{"formula": "orthorhombic NbGa", "sg": "No. 63", "xc": "HSEsol", "polycrystalline shear wave velocity [km s⁻¹]": 3.124, "Debye temperature ΘD from the average sound velocity [K]": 412.3}
{"formula": "monoclinic CsKZn₂SbP", "sg": "No. 12", "xc": "PET-MAD-S 1.6 (machine-learned potential)", "polycrystalline shear wave velocity [km s⁻¹]": 2.347, "Debye temperature ΘD from the average sound velocity [K]": 249.4}
{"formula": "orthorhombic HfZrGe₂O₈", "sg": "No. 65", "xc": "DFT (PBEsol)", "polycrystalline shear wave velocity [km s⁻¹]": 4.038, "Debye temperature ΘD from the average sound velocity [K]": 601.7}
{"formula": "HfTaW4C4", "sg": "P2/m", "xc": "PET-OMat-S (machine-learned potential)", "polycrystalline shear wave velocity [km s⁻¹]": 2.578, "Debye temperature ΘD from the average sound velocity [K]": 373.4}